Calculated properties

1. BaLa4Se5 (C2/m): r2SCAN+rVV10 bulk modulus B0 67 GPa
2. RuScBa2O6 (Fm-3m), temperature: 300 K: r2SCAN meta-GGA 50% quantile of the κL-weighted phonon frequency distribution 58 1/cm, 90% quantile of the κL-weighted phonon frequency distribution 226 1/cm
3. K3HoP2O8 (P2_1/m), temperature: 600 K: r2SCAN meta-GGA 50% quantile of the κL-weighted phonon frequency distribution 54 1/cm
4. AcCa2SbO6 (Pc): r2SCAN meta-GGA calculated lowest direct bandgap including spin-orbit interaction 4.70 eV